Simulation summary

- Zn2SiS4 (I-42m): DFT (r2SCAN) magnetic moment 0.00 μB/formula unit
- Mn5Si3-type pentaniobium trisilicide: DFT-PBEsol magnetic moment 0.00 μB per formula unit
- Fe2Au6Ag (C2/m): WC (remark: another spin order may be lower) net magnetic moment 6.45 μB/formula unit
- LiRaCl3 (Pnma): r2SCAN0 magnetic moment 0.00 μB/formula unit
- Li3Fe5S8 (P1): r2SCAN+rVV10 net magnetic moment per formula unit 3.00 μB
- C15 SrPt2: DFT (r2SCAN) magnetic moment 0.00 μB/formula unit
- Rh4Ni (C2/m): DFT (LDA) (remark: another spin order may be lower) net moment per formula unit 0.56 μB
- MgAl3B3O10 (P-1): DFT (r2SCAN) total spin moment 0.00 μB/formula unit
- Nb7Fe6 (R-3m): r2SCAN+rVV10 net magnetic moment 0.00 μB/formula unit
- Ni5Ge3 (C2/c): revTPSS magnetic moment 0.00 μB/formula unit
- Sc4AsTe3 (Cmmm): r2SCAN+rVV10 net magnetic moment 0.00 μB per formula unit
- Hg2GeSe4 (I-4): DFT (r2SCAN) magnetic moment per formula unit 0.00 μB
- SmTiO3Cl (C2/m): DFT (r2SCAN) (remark: 4f moments left out) net moment per formula unit 0.00 μB
- L10 FePt (P4/mmm): WC total spin moment 3.22 μB/formula unit
- Bi2InS4I (C2/m): r2SCAN+rVV10 total spin moment 0.00 μB/formula unit
- Tl2WCl6 (I4/mmm): r2SCAN+U+rVV10 total spin moment per formula unit 0.00 μB
- hafnium dinitrate oxide (Pnma): r2SCAN+rVV10 total spin moment 0.00 μB per formula unit
- KAg2MnO3 (Pnma): PBE+U (remark: another spin order may be lower) net moment 4.00 μB/formula unit
- PdFe2Te4 (C2/m): DFT-PBEsol (remark: another spin order may be lower) net moment 2.22 μB per formula unit
- ScCoPt2 (P4/mmm): DFT (r2SCAN) net magnetic moment per formula unit 0.00 μB
- Ba5Bi3O (I4/mcm): r2SCAN+rVV10 net moment 0.00 μB per formula unit
- Ra2Ba3Pb2Te4 (R-3m): optB86b-vdW magnetic moment per formula unit 0.00 μB
- NbFe6Pb6 (P6/mmm): vdW-DF-cx (remark: another spin order may be lower) magnetic moment per formula unit 15.07 μB
- Mg3MnO4 (I4/mmm): hybrid DFT (HSE06) (remark: not the ground state) total magnetic moment per formula unit 5.00 μB